Simulation summary

RbNaMnO2 in Cccm
functional: PBE+U
total spin moment: 0.00 μB/formula unit

BaNb4O6 in P4/mmm
functional: r2SCAN+rVV10
total spin moment: 0.00 μB/formula unit